Simulation summary

CaAu$_{2}$In [Fm-3m] | r2SCAN | states at the Fermi level: 0.36 per eV per atom
TaIrAl [I4mm] | r2SCAN | quadrupole coupling size (Al): 4.12 MHz | highest NQR line (Al): 1.24 MHz
BaMgSn$_{2}$ [Pnma], recoil-free γ-ray resonance absorption by tin-119 | r2SCAN | mean isomer shift against CaSnO3 or SnO2: 2.05 mm/s
NaNp2F9 [Pnma] | r2SCAN | electron density of states mass: 8.2 m_e | effective density of conduction states at 300 K: 5.8e+20 per cm³ | distance to the next conduction band of its spin: 0.00 eV | distance to the conduction bottom of the other spin: 0.96 eV | hole mass: 18 m_e | hole density of states mass: 12 m_e
CoNi2Cu3Al6 [Pm], +4.5% biaxial strain in the (001) plane, other dimensions held | HSE06 | theoretical band gap: 0.00 eV
Na$_{4}$SnP$_{6}$O$_{18}$ [P1] | HSE06 | theoretical band gap: 5.62 eV
Ti5MoFe6 [Immm], +3.6% uniaxial strain along [100] | WC | density of states within about 0.4 eV of the Fermi level: 0.785 states/eV per atom | spin polarisation near the Fermi level: 39.39 % | largest spin moment on one atom: 0.653 μB
potassium triselenide [Cmc2$_{1}$] | r2SCAN+rVV10 and r2SCAN | largest shear thickness coupling k2: 4.0 % | largest clamped film e31f: 0.26 C/m² | largest harvesting figure: 0.88 GPa
SbAs$_{3}$Se$_{6}$ [P2$_{1}$/m] | r2SCAN's bands fitted to HSE06's (with spin-orbit coupling) | band gap of the bands used, in HSE06 with spin-orbit coupling: 0.91 eV
HfCoIn5 [P4/mmm] | r2SCAN | absorption of a small sphere in water (400 to 700 nm): 11 μm²/μm³ | absorption of a small sphere in water (700 to 1350 nm): 5.4 μm²/μm³
BaCuScTe$_{3}$ [Cmcm] | HSE06 + spin-orbit coupling | undoped Seebeck coefficient (a, 300 K): 152 μV/K | undoped Seebeck coefficient (a, 900 K): -38 μV/K
glassy germanium-arsenic-selenium (18 at.% Ge, 27 at.% As and 55 at.% Se) | r2SCAN+rVV10 (remark: a learned potential made the glass) | electronic dielectric constant: 7.63 | static dielectric constant: 11.0
SrNd$_{3}$Al$_{2}$O$_{7}$N [Amm2] | G₀W₀@r2SCAN (remark: 4f levels left out) | least direct gap by G0W0 from r2SCAN: 3.35 eV | excess of the least direct gap over the band gap by G0W0 from r2SCAN: 0.00 eV
YCuS$_{2}$ [Pnma], Zr-on-Y substitution, in the growth that favours it most | r2SCAN with HSE06 band edges | formation energy with Fermi level at valence band top (charge +1): -0.80 eV | formation energy with Fermi level at valence band top (charge 0): 1.07 eV | formation energy with Fermi level at valence band top (charge -1): 3.73 eV | formation energy with Fermi level at valence band top (charge -2): 6.54 eV | formation energy with Fermi level at valence band top (charge -3): 9.65 eV
KGe(CO$_{3}$)(PO$_{4}$) [P2$_{1}$] | r2SCAN | hole mass (at 16° from the normal to the ab plane): 38 m_e | hole mass (along b): 42 m_e
monoclinic ZrO2 [P21/c] | r2SCAN shifted to the HSE06 gap | refractive index at long wavelengths: 2.12 | electronic permittivity: 4.47 | refractive index at 589 nm: 2.16 | birefringence at long wavelengths: 0.081 | birefringence at 589 nm: 0.087 | Abbe number: 39; vs lab value: refractive index 2.13 (monoclinic, at 589 nm), size of the birefringence 0.07 (baddeleyite, greatest minus least index); ZrO2 (phase not stated): electronic permittivity 4.8 (from refractive index squared)
Nb3AlC2 [P63/mmc] | r2SCAN | plasma frequency: 2.40 eV | rms Fermi velocity: 3.44 ×10⁵ m/s | resistivity times mean free path: 32.2 ×10⁻¹⁶ Ω m² | lowest plasma frequency: 1.87 eV | highest plasma frequency: 2.62 eV | resistivity times mean free path along best axis: 26.7 ×10⁻¹⁶ Ω m²
Y$_{3}$GaS$_{6}$ [Cmc2$_{1}$], vanadium-on-Ga substitution | r2SCAN with HSE06 band edges | transition level above valence band (+2/+1): 0.73 eV | transition level below conduction band (+2/+1): 2.36 eV | transition level above valence band (+1/0): 1.09 eV | transition level below conduction band (+1/0): 2.00 eV | transition level above valence band (0/-1): 2.35 eV | transition level below conduction band (0/-1): 0.75 eV
GeAsTe$_{3}$ [P-31m], neutral vacancy on the Te sublattice, Te-rich | r2SCAN+rVV10 | unrelaxed formation energy: 1.81 eV | change of net moment: 0.0 μB
α-bismuth, +1.6% biaxial strain in the (11-20) plane | LDA | lowest optical phonon at the zone centre (negative if imaginary): 65.57 cm⁻¹
α-Zn2V2O7 [C2/c], Cl on O's site, site 8f at 0.22 0.42 0.11, in the growth that favours it most | r2SCAN with HSE06 band edges | formation energy with Fermi level in mid gap: 0.52 eV
Nb$_{2}$CS$_{2}$ [R-3m], +1.6% uniaxial strain along [11-20], other dimensions held | PBEsol+DMFT | largest lasting moment of a d shell in the paramagnet: 0.044 μB | largest instantaneous moment of a d shell: 1.661 μB | mass enhancement of the quasiparticles: 1.046
CsPBr$_{3}$ [P-1] | r2SCAN+rVV10 | formation energy: -0.99 eV per atom
NaGdTe$_{4}$ [P4/nbm] | r2SCAN+rVV10 | field gradient Vzz (Na): 0.076 ×10²¹ V/m² | field gradient's asymmetry (Na): 0.02 | quadrupole coupling size (Na): 0.190 MHz | highest NQR line (Na): 0.095 MHz | field gradient Vzz (Gd): 2.98 ×10²¹ V/m² | field gradient's asymmetry (Gd): 0.01
MnNi2AgN [P4/mmm] | r2SCAN | plasma frequency: 2.20 eV | rms Fermi velocity: 2.61 ×10⁵ m/s | resistivity times mean free path: 30.2 ×10⁻¹⁶ Ω m² | lowest plasma frequency: 2.01 eV | highest plasma frequency: 2.29 eV | resistivity times mean free path along best axis: 27.4 ×10⁻¹⁶ Ω m²
Mo6Fe6C [Fd-3m] | r2SCAN | nearest neighbours (Mo–C): 2.14 Å | nearest neighbours (Fe–Fe): 2.38 Å
Cs$_{2}$AgI [P4/mmm] | SevenNet-l3i5 (machine-learned potential) | elastic constant C44: 3.87 GPa | Poisson's ratio (Hill average): 0.316 | longitudinal speed of sound in a polycrystal: 2.015 km/s | transverse speed of sound in a polycrystal: 1.045 km/s | elastic Debye temperature: 95.85 K
YZn11Al [C2/m] | r2SCAN | width of hyperbolic range: 0.00 eV | mean interband ε2 from 800 to 2500 nm: 39
CsRb$_{2}$Bi$_{2}$Cl$_{9}$ [P-3m1] | r2SCAN+rVV10 | quadrupole coupling size (Rb): 1.55 MHz | highest NQR line (Rb): 0.773 MHz | field gradient Vzz (Bi): -4.70 ×10²¹ V/m² | field gradient's asymmetry (Bi): 0.00 | quadrupole coupling size (Bi): 48.0 MHz | highest NQR line (Bi): 8.00 MHz
Al$_{7}$P$_{4}$Sb$_{3}$ [R3m], on the lattice of Ga7P4Sb3 | r2SCAN (remark: without LO-TO splitting) | highest zone-center phonon: 464 cm⁻¹
ordered WSe$_{1.5}$Te$_{0.5}$ [P3m1] | r2SCAN+rVV10 | lowest optical phonon at the zone centre (negative if imaginary): 21.78 cm⁻¹
amorphous Si29Ge23S24Se24 | r2SCAN+rVV10 (remark: a learned potential made the glass) | density: 3.30 g/cm³